## AuPd3Ca3 in No. 63
r2SCAN results
PDOS(EF) of calcium 3d orbitals per eV per atom of Ca: 0.26
PDOS(EF) of palladium 4d orbitals per eV per atom of Pd: 0.14
PDOS(EF) of gold 5d orbitals per eV per atom of Au: 0.079